DFT results

Task: estimate the PET-MAD-S 1.6+D3(BJ) (machine-learned potential) result for monoclinic LaHTeSe (Pm).
Answer: cell volume V (8 atoms) 214.3 Å³